DFT results

r²SCAN run on AlBi2Ga2Sb5 in No. 160 finished: unit cell volume (hexagonal axes, Z = 3) = 1034 Å³
SevenNet-0 (machine-learned potential) run on LiMnPd2 in No. 225 finished: cell volume (Z = 4) = 230.7 Å³
rMS-RPBEl run on Cl6NaRh in No. 148 finished: unit cell volume (hexagonal axes) = 666.3 Å³, number of formula units Z = 3
r²SCAN run on Cs3Ag3Bi2 in C2/m finished: cell volume V = 1331 Å³, number of atoms in the cell = 32
GGA-PBE run on FeIrP in No. 38 finished: unit cell volume = 230.9 Å³, number of formula units Z = 6
BLYP run on Al2GaPtSr2 in No. 187 finished: volume of the unit cell (6 atoms) = 164.4 Å³
GGA-PBEsol run on ZrTiO4 in P2/c finished: conventional cell volume = 152.9 Å³, number of atoms in the cell = 12
r²SCAN run on ordered HgGeP0.5As1.5 in No. 1 finished: cell volume (16 atoms) = 394.4 Å³, volume per atom = 24.65 Å³
r2SCAN+rVV10 run on As4Mg7Se6Zr3 in No. 166 finished: volume of the conventional unit cell (hexagonal axes, Z = 3) = 1229 Å³, volume per atom = 20.48 Å³
r²SCAN run on Ho3S2 in No. 166 finished: volume of the unit cell (hexagonal axes) = 351.1 Å³, number of atoms in the cell = 15
GGA-PBEsol run on HgMg2SeTe3Zn in No. 38 finished: volume of the conventional unit cell = 487.2 Å³, number of formula units Z = 2, volume per atom = 30.45 Å³
PBE+D3(BJ) run on Hf3S10V2 in No. 164 finished: unit cell volume (Z = 1) = 293.8 Å³, volume per atom = 19.59 Å³
r²SCAN run on Mg3Ni2Y in No. 12 finished: conventional cell volume = 481.0 Å³, number of formula units Z = 4
GGA-PBEsol run on NiPd2Si4Ti in No. 6 finished: volume of the unit cell (16 atoms) = 225.8 Å³
r2SCAN+D3 run on Ga2Ru in No. 70 finished: conventional cell volume (24 atoms) = 331.0 Å³, volume per atom = 13.79 Å³
HSE run on AlNb in No. 63 finished: unit cell volume (8 atoms) = 133.4 Å³
DFT-LDA run on AuRu4Ta in No. 216 finished: conventional cell volume = 354.1 Å³, number of formula units Z = 4
GGA-PBEsol run on Eu2STe in No. 123 finished: unit cell volume = 113.0 Å³, number of formula units Z = 1, volume per atom = 28.25 Å³
DFT-LDA run on CdZn2S3 in P31m finished: volume of the unit cell (Z = 2) = 245.6 Å³
r2SCAN+rVV10 run on AgBiS2 (silver bismuth sulphide) in No. 15 finished: unit cell volume = 356.5 Å³, number of atoms in the cell = 16
rev-vdW-DF2 run on ZrS2 (zirconium disulphide) in No. 186 finished: volume of the unit cell = 136.3 Å³, number of formula units Z = 2, volume per atom = 22.72 Å³
GGA-PBE run on ScGa2N3 in P3m1 finished: volume of the unit cell (Z = 2) = 152.7 Å³
r²SCAN run on SrCuIn3 in I4mm finished: cell volume = 248.9 Å³, number of atoms in the cell = 10, volume per atom = 24.89 Å³
rigid-ion Morse (force field) run on ScAlO3 (scandium orthoaluminate) in No. 15 finished: unit cell volume = 196.6 Å³, number of formula units Z = 4